| formula | method | shortest nearest-neighbour distance across the interface [angstrom] | interface dipole [eV] |
|---|---|---|---|
| MAX-phase Zr2InN(0001)/cubic indium phosphide (111)B interface, coincidence cell 2 | r²SCAN+rVV10 | 2.57 | -0.550 |
| hexagonal Ta5N6(10-12)/tetragonal germanium dioxide (101) interface, coincidence cell 2 | r²SCAN+rVV10 | 1.99 | -1.64 |